| Crystal | Symmetry | Case | Method | Result |
|---|---|---|---|---|
| GaAlSb2 | R-3m | - | r²SCAN | D(E) averaged from about 0.2 eV below to about 0.2 eV above E_F 0.528 states/eV per atom; mean Fermi speed 8.920 10⁵ m/s |
| Ga2TeSe | P6_3mc | - | LDA | hole effective mass (harmonic mean over directions) 0.128 m0 |
| potassium borohydride (KBH4) | P6_3mc | - | r²SCAN | high-frequency dielectric constant ε_∞ 2.07; frequency of the softest optical mode at the Brillouin-zone center 35 cm^-1; highest phonon frequency at Γ with the non-analytical term correction 2409 cm^-1 |
| ZrNbGe | I4/mmm | - | r²SCAN | density 7.63 g cm⁻³; signed distance to the hull of all other phases (positive above) -62 meV per atom; E_coh 6.11 eV per atom; DOS(E_F) 0.45 per eV per atom |
| AgPbAuTeSe | Cmc2_1 | - | r2SCAN+rVV10 | ΔE_f -0.19 eV per atom |
| CaCdB2O5 | Pc | gap: HSE06, wavelength: 589, thickness: 500 | r2SCAN with independent particles and HSE06's gap, where absorption reaches 1 per μm | E(α = 1 μm⁻¹) 5.34 eV |
| sodium nickel oxide (NaNiO2) | P2_1/c | double counting: following, kelvin: 600 | PBEsol+DMFT at 600 K, paramagnetic | paramagnetic bandgap E_g calculated with DMFT 0.0 eV; maximum persistent local magnetic moment along one axis in the paramagnetic state (DMFT) 1.0 Bohr magnetons; highest DMFT-calculated instantaneous local moment along the quantization axis 1.38 Bohr magnetons |
| barium hexaselenohypodiphosphate (Ba2P2Se6) | P2_1/c | - | r2SCAN+rVV10 | density 4.70 g cm⁻³; signed distance to the hull of all other phases (positive above) -72 meV per atom; E_coh 3.99 eV per atom |